{"formula": "Li2MgO2", "sg": "P-3m1", "case": "face: (0 0 1)", "xc": "r2SCAN meta-GGA", "proportion of the equilibrium crystal habit covered by {0001} faces [%]": 37}